First-principles data

Compound & Space group & Method & Calculated excess of the optical onset over the energy gap [eV] & Photon energy hν at the 10 per micron onset of direct absorption [eV] & α$_{direct}$ at λ = 589 nm [per μm] & Ideal solar cell efficiency for a 0.5 μm thick absorber with direct absorption only [%] \\
\hline
orthorhombic Cs$_4$As$_3$ & Cmcm & r2SCAN+rVV10 shifted to the HSE06 gap & 0.04 & 0.86 & 6.8 & 22.1 \\
monoclinic K$_3$CeAc$_2$O$_6$ & C2/m & r2SCAN+U shifted to the HSE06 gap & 0.73 & 5.92 & 0.00 & 3.9 \\
triclinic Cu$_2$Pt$_3$O$_8$ & P-1 & r2SCAN shifted to the HSE06 gap & 0.11 & 2.45 & 0.00 & 13.7 \\
orthorhombic TlBa$_2$YO$_5$ & Cmc2$_1$ & r2SCAN shifted to the HSE06 gap & 0.20 & 3.43 & 0.00 & 9.0 \\
tetragonal Ba$_2$RhO$_3$F & P4/nmm & r2SCAN shifted to the HSE06 gap & 0.63 & 2.31 & 0.00 & 12.4 \\
triclinic Li$_2$AgHgF$_8$ & P-1 & r2SCAN shifted to the HSE06 gap & 0.06 & 2.25 & 0.00 & 15.9 \\
orthorhombic Ag$_5$BiTe$_4$ & Pmmn & r2SCAN shifted to the HSE06 gap+SOC & 0.31 & 1.22 & 44 & 7.3 \\
tetragonal PbCuSF & P4/nmm & r2SCAN shifted to the HSE06 gap & 0.40 & 2.50 & 0.00 & 13.2 \\